DFT results

* Fe4Co2PtNi3 in Amm2: vdW-DF2 (remark: another spin order may be lower) total spin moment per formula unit 15.53 μB
* Sb<sub>4</sub>Se<sub>5</sub>S in P2<sub>1</sub>, no. 4: r2SCAN+rVV10 total spin moment per formula unit 0.00 μB
* Rb<sub>3</sub>AcNp<sub>2</sub>O<sub>9</sub> in P-3m1, no. 164: r2SCAN+U total spin moment per formula unit 0.00 μB
* AcNi in P6<sub>3</sub>/mmc, no. 194: GGA-PBEsol total spin moment per formula unit 0.00 μB
* Heusler FeCo<sub>2</sub>Ga: WC total spin moment per formula unit 5.00 μB
* Rb4IrO4 in C2/m: HSE (remark: doubtful: two programs disagree under PBEsol; other calculations of this phase find no net moment) total spin moment per formula unit 3.00 μB
* Am(H<sub>2</sub>SO<sub>4</sub>)<sub>2</sub>(HSO<sub>4</sub>)<sub>2</sub> in P-1, no. 2: r2SCAN+rVV10 total spin moment per formula unit 7.00 μB
* Ac<sub>3</sub>N<sub>2</sub> in R-3m, no. 166: r2SCAN+D4 total spin moment per formula unit 0.00 μB
* MnGa2PbO6 in P-6m2: GGA-PBE (remark: another spin order may be lower) total spin moment per formula unit 3.92 μB
* NdOs<sub>2</sub>P<sub>2</sub> in I4/mmm, no. 139: r²SCAN (remark: 4f moments left out) total spin moment per formula unit 0.00 μB
* FeNi<sub>5</sub>Ge<sub>3</sub> in P6<sub>3</sub>/mcm, no. 193: r²SCAN total spin moment per formula unit 2.8 μB
* MnFeB<sub>2</sub> in Amm2, no. 38: r²SCAN total spin moment per formula unit 4.42 μB